First-principles data

- TaVO5 in #11: r²SCAN unit cell volume (14 atoms) 180.7 Å³